Calculated properties

formula, symmetry, case, theory, remark, result
alpha-B, -, free holes, HSE06 + SOC, -, Seebeck coefficient at 300 K (doping 1e+18 per cm³) 386 μV/K; Seebeck coefficient at 300 K (doping 1e+19 per cm³) 198 μV/K; Seebeck coefficient at 300 K (doping 1e+20 per cm³) 63 μV/K
Sr4Al6O12Se, I-43m, free holes, r²SCAN + SOC, "The holes are so heavy that they may hop rather than move in bands, which the calculation assumes", Seebeck coefficient at 300 K (doping 1e+18 per cm³) 783 μV/K; Seebeck coefficient at 300 K (doping 1e+19 per cm³) 584 μV/K; Seebeck coefficient at 300 K (doping 1e+20 per cm³) 385 μV/K; Seebeck coefficient at 300 K (doping 1e+21 per cm³) 179 μV/K